How well do first-principles methods describe rhombohedral V2O3?

### Shear modulus
| source | value | notes |
|---|---|---|
| SCAN | 101 GPa | calculated |
| r2SCAN0 | 104 GPa | calculated |
| r2SCAN+U | 97.6 GPa | calculated |
| LDA | 111 GPa | calculated |
| PBE | 95 GPa | calculated |
| AM05 | 121 GPa | calculated |
| HSEsol | 101 GPa | calculated |
| optB86b-vdW | 98.1 GPa | calculated |
| PBE+D3 | 98.8 GPa | calculated |
| r2SCANh | 101 GPa | calculated |
| HSE06 | 97.6 GPa | calculated |
| vdW-DF-cx | 119 GPa | calculated |
| PBE0 | 97.5 GPa | calculated |
| PBEsol | 121 GPa | calculated |
| measured | 81.2 GPa | α-Al2O3 type (trigonal), single crystal, 298 K, Hill average, ultrasonic pulse |
| measured | 80.18 GPa | α-Al2O3 type (trigonal), single crystal, 273 K, Hill average, ultrasonic pulse |

### Lattice constant c
| source | value | notes |
|---|---|---|
| MS2 | 13.85 Å | calculated |
| rev-vdW-DF2 | 14.24 Å | calculated |
| r2SCANh | 13.86 Å | calculated |
| PBE0 | 13.86 Å | calculated |
| vdW-DF2 | 14.41 Å | calculated |
| PBEsol | 14.23 Å | calculated |
| optB88-vdW | 14.24 Å | calculated |
| HSEsol | 13.79 Å | calculated |
| PBE | 14.29 Å | calculated |
| rVV10 | 14.31 Å | calculated |
| HSE06 | 13.86 Å | calculated |
| r2SCAN+D4 | 13.93 Å | calculated |
| r²SCAN | 14.01 Å | calculated |
| BEEF-vdW | 14.28 Å | calculated |
| measured | 13.98 Å | karelianite |
| measured | 14.008 Å | karelianite |
| measured | 14.005 Å | corundum, 298 K |

### C33
| source | value | notes |
|---|---|---|
| r2SCAN+D4 | 365 GPa | calculated |
| HSE06+D3 | 366 GPa | calculated |
| LDA | 448 GPa | calculated |
| r²SCAN | 355 GPa | calculated |
| rev-vdW-DF2 | 354 GPa | calculated |
| PBE | 344 GPa | calculated |
| AM05 | 428 GPa | calculated |
| HSE06 | 355 GPa | calculated |
| PBEsol | 433 GPa | calculated |
| PBE0 | 355 GPa | calculated |
| B3LYP | 344 GPa | calculated |
| SCAN | 351 GPa | calculated |
| optB88-vdW | 349 GPa | calculated |
| RPBE | 321 GPa | calculated |
| measured | 316 GPa | high-temperature metallic phase, 298 K |
| measured | 336 GPa | high-temperature metallic phase, 273 K |
| measured | 332 GPa | trigonal, single crystal, 293 K, ultrasonic |

### Formation energy
| source | value | notes |
|---|---|---|
| r2SCAN+D3(BJ)-ATM | -2.655 eV/atom | calculated |
| RPBE | -2.109 eV/atom | calculated |
| HSE06 | -2.77 eV/atom | calculated |
| optB88-vdW | -2.558 eV/atom | calculated |
| PBE+U | -2.476 eV/atom | calculated |
| r2SCAN+rVV10 | -2.703 eV/atom | calculated |
| r2SCANh | -2.837 eV/atom | calculated |
| r2SCAN+U | -2.517 eV/atom | calculated |
| vdW-DF-cx | -2.416 eV/atom | calculated |
| PBE | -2.292 eV/atom | calculated |
| LDA | -2.63 eV/atom | calculated |
| PBEsol | -2.374 eV/atom | calculated |
| RPA@r2SCAN | -2.449 eV/atom | calculated |
| r²SCAN | -2.653 eV/atom | calculated |
| measured | -1300 kJ/mol, or -2.6 eV/atom | formation enthalpy, 298 K |
| measured | -296 kcal/mol, or -2.57 eV/atom | formation enthalpy, 298 K |
| measured | -290 kcal/mol, or -2.52 eV/atom | formation enthalpy, 298 K |
| measured | -1210 kJ/mol, or -2.508 eV/atom | formation enthalpy, 298 K |

### Poisson's ratio
| source | value | notes |
|---|---|---|
| r2SCAN+D3 | 0.307 | calculated |
| revPBE+D3 | 0.299 | calculated |
| PBEsol | 0.294 | calculated |
| vdW-DF3-opt2 | 0.294 | calculated |
| LDA | 0.311 | calculated |
| r²SCAN | 0.301 | calculated |
| HSE06 | 0.312 | calculated |
| PBE | 0.297 | calculated |
| rev-vdW-DF2 | 0.302 | calculated |
| PBE0 | 0.313 | calculated |
| PBE+U | 0.307 | calculated |
| r2SCAN0 | 0.31 | calculated |
| RPBE | 0.292 | calculated |
| BEEF-vdW | 0.296 | calculated |
| measured | 0.294 | α-Al2O3 type (trigonal), single crystal, 298 K, Hill average, ultrasonic pulse |